compound	symmetry	functional	result
NiPd3Si4	#11	r²SCAN	unit cell volume 225.4 Å³; number of atoms in the cell 16; volume per atom 14.09 Å³
Zr3Cu4Ge4	#71	r²SCAN	unit cell volume 345.6 Å³; number of atoms in the cell 22
HfPd5	#65	LDA	unit cell volume (Z = 2) 177.9 Å³
BiSeI (bismuth selenoiodide)	#12	PET-OMAD-S+D3(BJ) (machine-learned potential)	unit cell volume (Z = 4) 354.1 Å³
chalcopyrite CuBSe2	I-42d	HSE	unit cell volume 271.6 Å³; number of atoms in the cell 16
Pt7Zn	Fm-3m	HSE	unit cell volume (32 atoms) 477.9 Å³
Ti3Li	#123	MACE-MPA-0 (machine-learned potential)	unit cell volume (Z = 1) 70.52 Å³
MgPtIn	#216	PET-OMAD-S (machine-learned potential)	unit cell volume (12 atoms) 250.4 Å³; volume per atom 20.87 Å³
BeZnS2	R3m	GGA-PBEsol	unit cell volume (hexagonal axes, 12 atoms) 200.2 Å³; volume per atom 16.69 Å³
ZnSb2S	R3m	HSE06+D3(BJ)	unit cell volume (hexagonal axes) 312.1 Å³; number of formula units Z 3; volume per atom 26.01 Å³
Li4AgCl5	#156	r²SCAN	unit cell volume (Z = 2) 432.4 Å³
La4Li4SiGe3	C2	GGA-PBEsol	unit cell volume 550.5 Å³; number of atoms in the cell 24; volume per atom 22.94 Å³